Calculations on Co2Pd3Pt3 (Fmmm) with EAM (force field) yield a B$_0$ of 259 GPa.

Calculations on Zr3Ge2 (P4/mbm) with PET-OMat-S (machine-learned potential) yield a B$_0$ of 118 GPa.

Calculations on Y2ScNi2 (C2/m) with r2SCAN meta-GGA yield a B$_0$ of 71 GPa.

With r²SCAN+U, we obtain for RaCo$_2$V$_2$O$_8$ (I4$_1$/acd) a B$_0$ of 98 GPa.

Calculations on double perovskite Ba$_2$ZnWO$_6$ with DFT (PBEsol) yield a B$_0$ of 143 GPa.

Calculations on NaBiWO$_4$(SeO$_4$) (I$\bar{4}$) with r2SCAN meta-GGA yield a B$_0$ of 81 GPa.

With r2SCAN meta-GGA, we obtain for VW (Pm$\bar{3}$m) a B$_0$ of 259 GPa.

Calculations on C$_{12}$H$_{16}$N$_2$O$_{12}$ (P$\bar{1}$) with r²SCAN+rVV10 yield a B$_0$ of 22 GPa.

With r²SCAN+rVV10, we obtain for In$_2$TeSe$_4$ (I4/m) a B$_0$ of 25 GPa.

Calculations on In$_4$Al$_3$P$_4$Sb$_3$ (R3m) with PET-MAD-S 1.6 (machine-learned potential) yield a B$_0$ of 58 GPa.

With r2SCAN meta-GGA, we obtain for Ba$_2$PdZn$_4$Ga$_3$ (P$\bar{4}$m2) a B$_0$ of 55 GPa.

With DFT (PBEsol), we obtain for ZnPb2Se3 (P-3m1) a B$_0$ of 61 GPa.

With PET-OMat-S (machine-learned potential), we obtain for WMnNi2 (I4/mmm) a B$_0$ of 192 GPa.

Calculations on Tl$_2$ZnSnTe$_4$ (I$\bar{4}$2m) with r²SCAN+rVV10 yield a B$_0$ of 28 GPa.

With r2SCAN meta-GGA, we obtain for Na7Ti16O32 (Pm) a B$_0$ of 156 GPa.

Calculations on Ta$_5$Ga$_3$ (I4/mcm) with r2SCAN meta-GGA yield a B$_0$ of 199 GPa.

Calculations on LaAgF$_4$ (P4/mmm) with DFT (PBEsol) yield a B$_0$ of 75 GPa.

Calculations on rock-salt RbF (Fm-3m) with revTPSS yield a B$_0$ of 24 GPa. In experiments on RbF (Fm-3m), the bulk modulus is 26.2 GPa (NaCl structure, 298 K, adiabatic).

Calculations on Na$_7$BiMg$_2$HgTeO$_{12}$ (C2) with r2SCAN meta-GGA yield a B$_0$ of 90 GPa.

Calculations on Fe4Rh3Pt2 (C2/m) with r2SCAN meta-GGA yield a B$_0$ of 216 GPa.

With r2SCAN meta-GGA, we obtain for MgNbAu2 (P4/mmm) a B$_0$ of 131 GPa.

With SevenNet-0 (machine-learned potential), we obtain for LuWF$_6$ (Fm$\bar{3}$m) a B$_0$ of 77 GPa.

With r2SCAN meta-GGA, we obtain for Cu2CdSiSe4 (Pmn21) a B$_0$ of 66 GPa.

With r2SCAN meta-GGA, we obtain for LaMgAu4Zn2 (R-3m) a B$_0$ of 92 GPa.